First-principles data

* ScCuP2Se6 [No. 163]: PET-OMAD-S+D3(BJ) (machine-learned potential) cell volume V (Z = 2) 413.8 Å³
* BaMg3Te4 [No. 194]: PBEsol unit-cell volume (Z = 2) 465.9 Å³
* B1 chromium monocarbide: r2SCAN unit cell volume 70.88 Å³, number of atoms in the cell 8
* As2TeS2 [No. 14]: r²SCAN+rVV10 unit-cell volume (Z = 4) 518.4 Å³, volume per atom 25.92 Å³
* CsLiBe2I3Cl3 [No. 1]: r²SCAN+rVV10 unit cell volume 301.5 Å³, number of formula units Z 1, volume per atom 30.15 Å³
* Zr2InN MAX phase: r²SCAN+rVV10 unit cell volume 138.8 Å³, number of atoms in the cell 8
* CrV2CN2 [I4/mmm]: PBEsol (remark: not the ground state) unit cell volume 101.9 Å³, number of formula units Z 2, volume per atom 8.490 Å³
* Li7Sn2 [No. 65]: PBEsol volume of the conventional unit cell 620.7 Å³, number of atoms in the cell 36
* SnZnSe2 [No. 160]: PBEsol+D3 cell volume (hexagonal axes) 310.6 Å³, number of atoms in the cell 12
* Mo3CH2 [No. 71]: r2SCAN unit cell volume (Z = 2) 111.7 Å³
* CuCNSe [No. 160]: HSE06 unit cell volume (hexagonal axes, 12 atoms) 246.1 Å³
* Sr2BiNbO6 [Pmm2]: MACE-MPA-0 (machine-learned potential) unit cell volume 175.3 Å³, number of formula units Z 1, volume per atom 17.53 Å³
* ordered Ge0.6Si0.4 [No. 44]: PET-OMat-S (machine-learned potential) conventional cell volume (20 atoms) 446.1 Å³
* NaTlTe2 [No. 187]: PET-OMAD-S (machine-learned potential) volume of the unit cell (Z = 1) 136.9 Å³, volume per atom 34.23 Å³
* La2Pd2PAsO2 [No. 99]: optPBE-vdW cell volume 149.1 Å³, number of atoms in the cell 8
* AuZnAs [P63mc]: r2SCAN unit cell volume 122.7 Å³, number of formula units Z 2, volume per atom 20.45 Å³
* Zr2CN [P3m1]: N12 cell volume V 145.5 Å³, number of formula units Z 3
* In7AlP8 [F-43m]: HSE06 volume of the unit cell (64 atoms) 1598 Å³, volume per atom 24.97 Å³
* AlBiSe3 [No. 12]: MACE-MPA-0+D3(BJ) (machine-learned potential) cell volume V 551.0 Å³, number of formula units Z 4, volume per atom 27.55 Å³
* Pb2TeSe [No. 51]: PET-OMAD-S (machine-learned potential) unit cell volume 251.9 Å³, number of formula units Z 2
* Ta5Sn [No. 65]: PET-OMAD-S (machine-learned potential) unit cell volume (Z = 2) 216.7 Å³, volume per atom 18.06 Å³
* Rh2BeSi [No. 123]: r2SCAN unit-cell volume 46.24 Å³, number of atoms in the cell 4
* LaOI (lanthanum oxyiodide) [No. 129]: PBE+D3 unit cell volume 158.0 Å³, number of atoms in the cell 6
* Ca12Al14O33 (C12A7) [No. 82]: r²SCANh unit cell volume (Z = 2) 1705 Å³